double perovskite Sr₂CaMoO₆ by DFT-r2SCAN -> cell volume (20 atoms) 276.0 Å³, volume per atom 13.80 Å³
In₂AlCrS₆ (C2/c) by DFT-r2SCAN -> cell volume (Z = 4) 835.6 Å³
Pb₄SSe₂Te (R3m) by PET-OMat-S (machine-learned potential) -> cell volume (hexagonal axes) 732.9 Å³, number of formula units Z 3, volume per atom 30.54 Å³
Ni₄Ag₄Ge (I4/mmm) by DFT-r2SCAN -> cell volume 254.8 Å³, number of atoms in the cell 18, volume per atom 14.16 Å³
Hg₃Ti₅Br₄Cl₆ (Cm) by rev-vdW-DF2 -> cell volume 921.2 Å³, number of atoms in the cell 36
PtNi2Al3 (P-3m1) by EAM (force field) -> cell volume (Z = 2) 162.9 Å³
ScS₂ (P2/c) by r²SCAN+rVV10 -> cell volume 1570 Å³, number of atoms in the cell 72
SrPb₃Zr₂S₄Te₄ (Amm2) by SevenNet-l3i5 (machine-learned potential) -> cell volume 834.2 Å³, number of formula units Z 2
rocksalt silver iodide by DFT-r2SCAN -> cell volume (8 atoms) 230.0 Å³, volume per atom 28.75 Å³
Fe₆InSi (P4/mmm) by SOGGA11 -> cell volume (Z = 1) 104.6 Å³
TiSnP₂I₂ (Pm) by PBE+D3(BJ) -> cell volume 153.6 Å³, number of atoms in the cell 6
Co₂Cu₅ (Immm) by DFT-PBEsol -> cell volume (Z = 2) 154.9 Å³, volume per atom 11.06 Å³